DFT results

1. SrSi (Cmcm), on the lattice of CaSi: PBEsol density of states within about 0.2 eV of the Fermi level 0.357 states/eV per atom, mean Fermi velocity 3.607 10⁵ m/s, Drude plasma energy (mean over directions) 2.547 eV, resistivity times mean free path, ρλ (mean over directions) 31.98 10⁻¹⁶ Ω m²
2. W2LuNaO8 (I-4m2): r²SCAN net moment 0.00 μB/atom
3. AuLi3Te2 (Ibam): HSE06 theoretical band gap 2.60 eV
4. InTlS2-II (R-3m): GW (G0W0 from PBE) theoretical band gap 1.01 eV; vs experiment: InTlS2 (C2/c): band gap 2.2 eV (indirect)
5. ordered NaBr0.5Cl0.5 (P4/mmm): LAK energy of mixing from NaBr and NaCl in the Fm-3m structure 8.875 meV/atom, Poisson's ratio (Hill average) 0.232
6. tetragonal inverse Heusler GaPtMn2: r²SCAN energy of formation -0.52 eV/atom
7. Nowotny–Juza ZnLiP, at 3 GPa: PBEsol theoretical smallest direct gap 1.863 eV
8. CoLa2CaO6 (R-3): r2SCAN+U volume 12.8 Å³/atom